Calculated properties

Compound	Space group	Theory	Result
HfAu2Zn	Fm-3m	r2SCAN meta-GGA	average Bader volume per Hf atom 13.0 Å³; average Bader volume per Au atom 22.0 Å³; average Bader volume per Zn atom 12.8 Å³
Cu2GaLa	R-3m, No. 166	r2SCAN meta-GGA	average Bader volume per La atom 24.3 Å³; average Bader volume per Cu atom 17.0 Å³; average Bader volume per Ga atom 19.6 Å³
GaGeRu2	Fm-3m, No. 225	r2SCAN meta-GGA	average Bader volume per Ru atom 15.6 Å³; average Bader volume per Ga atom 10.5 Å³; average Bader volume per Ge atom 12.2 Å³
CsTlHgTe2	P2/c	r²SCAN+rVV10	average Bader volume per Cs atom 40.5 Å³; average Bader volume per Tl atom 32.4 Å³; average Bader volume per Hg atom 28.4 Å³; average Bader volume per Te atom 46.4 Å³
SrTl2	P6_3/mmc, No. 194	r2SCAN meta-GGA	average Bader volume per Sr atom 21.7 Å³; average Bader volume per Tl atom 36.4 Å³
AuF5Zn	P-1, No. 2	r2SCAN meta-GGA	average Bader volume per Zn atom 8.5 Å³; average Bader volume per Au atom 18.6 Å³; average Bader volume per F atom 14.0 Å³
GeLa2Rh4Sb3	P-4m2, No. 115	r2SCAN meta-GGA	average Bader volume per La atom 22.0 Å³; average Bader volume per Rh atom 20.7 Å³; average Bader volume per Ge atom 17.5 Å³; average Bader volume per Sb atom 22.0 Å³
hafnium germanate	I4_1/amd, No. 141	r2SCAN meta-GGA	average Bader volume per Hf atom 9.6 Å³; average Bader volume per Ge atom 7.8 Å³; average Bader volume per O atom 13.1 Å³
La3PTe2	C2/c, No. 15	r²SCAN+rVV10	average Bader volume per La atom 24.0 Å³; average Bader volume per P atom 34.5 Å³; average Bader volume per Te atom 41.6 Å³
Ta3V8W	P3m1	r2SCAN meta-GGA	average Bader volume per Ta atom 17.5 Å³; average Bader volume per V atom 12.8 Å³; average Bader volume per W atom 21.5 Å³
Y2PdPt	Pmc21	r2SCAN meta-GGA	average Bader volume per Y atom 15.7 Å³; average Bader volume per Pd atom 27.2 Å³; average Bader volume per Pt atom 30.0 Å³
Ag2Ba2NpS5	C2/m, No. 12	r²SCAN+rVV10	average Bader volume per Ag atom 20.3 Å³; average Bader volume per Ba atom 26.3 Å³; average Bader volume per Np atom 19.3 Å³; average Bader volume per S atom 27.6 Å³